HSE06 + SOC predicts that MoCoB in Pnma has a c-axis electrical conductivity per relaxation time σ/τ of the undoped material at 300 K of 100 ×10¹⁸ per Ω m s, a c-axis electrical conductivity per relaxation time σ/τ of the undoped material at 600 K of 100 ×10¹⁸ per Ω m s and a c-axis electrical conductivity per relaxation time σ/τ of the undoped material at 900 K of 100 ×10¹⁸ per Ω m s.

HSE06 + SOC predicts that rhombohedral CaLaBiTe in R3m has an a-axis electrical conductivity per relaxation time σ/τ of the undoped material at 300 K of 0.11 ×10¹⁸ per Ω m s, an a-axis electrical conductivity per relaxation time σ/τ of the undoped material at 600 K of 1.1 ×10¹⁸ per Ω m s, an a-axis electrical conductivity per relaxation time σ/τ of the undoped material at 900 K of 3.2 ×10¹⁸ per Ω m s, a c-axis electrical conductivity per relaxation time σ/τ of the undoped material at 300 K of 0.099 ×10¹⁸ per Ω m s, a c-axis electrical conductivity per relaxation time σ/τ of the undoped material at 600 K of 1.1 ×10¹⁸ per Ω m s and a c-axis electrical conductivity per relaxation time σ/τ of the undoped material at 900 K of 3.2 ×10¹⁸ per Ω m s.